r²SCAN predicts that Cu₂CdGeS₂Te₂ (space group Fmm2) has a volume of the conventional unit cell (32 atoms) of 767.1 Å³.
PET-OMAD-S (machine-learned potential) predicts that ScInN2 (space group I41/amd) has a volume of the conventional unit cell of 190.4 Å³, a number of atoms in the cell of 16 and a volume per atom of 11.90 Å³.
PBE+D3(BJ) predicts that Ga₂TeSe (space group R3m) has a volume of the conventional unit cell (hexagonal axes) of 326.0 Å³, a number of formula units Z of 3 and a volume per atom of 27.17 Å³.
r²SCAN gives Pt₂WO₅ (space group Pm) a volume of the conventional unit cell (Z = 10) of 1114 Å³.
rev-vdW-DF2 predicts that LiZnGe (space group F-43m) has a volume of the unit cell of 205.6 Å³ and a number of formula units Z of 4.
r²SCAN-L predicts that ZrZnAg₂ (space group I-4m2) has a volume of the unit cell (8 atoms) of 142.2 Å³.
r²SCAN gives NiPd₂O₄ (space group Fd-3m) a cell volume (Z = 8) of 628.3 Å³ and a volume per atom of 11.22 Å³.
revTPSS gives perovskite KNiF3 (space group Pm-3m) a unit cell volume (5 atoms) of 64.85 Å³.
r²SCAN+rVV10 predicts that Ag₂MnZrS₄ (space group Pm) has a volume of the unit cell of 163.5 Å³, a number of atoms in the cell of 8 and a volume per atom of 20.44 Å³.
GGA-PBEsol gives NbSiC2 (space group P63mc) a cell volume (Z = 2) of 97.42 Å³ and a volume per atom of 12.18 Å³.
GGA-PBEsol predicts that Fr₃Sb (space group I4/mmm) has a cell volume of 393.8 Å³, a number of formula units Z of 2 and a volume per atom of 49.23 Å³.
CHGNet 0.3.0 (machine-learned potential) gives FeNiO3 (space group R-3) a unit cell volume (hexagonal axes) of 305.9 Å³, a number of atoms in the cell of 30 and a volume per atom of 10.20 Å³.
r²SCAN+U predicts that Ni₄CoO₈ (space group C2/m) has a conventional cell volume of 267.5 Å³, a number of atoms in the cell of 26 and a volume per atom of 10.29 Å³.
GGA-PBEsol predicts that bismuth arsenide (space group P6₃mc) has a volume of the unit cell (Z = 2) of 134.2 Å³.
SevenNet-0 (machine-learned potential) gives MgZnO2 (space group Cm) a unit cell volume of 394.3 Å³, a number of formula units Z of 8 and a volume per atom of 12.32 Å³.
r²SCAN+rVV10 gives Rb₂Pt (space group Pn-3m) a unit cell volume of 346.9 Å³, a number of formula units Z of 2 and a volume per atom of 57.82 Å³.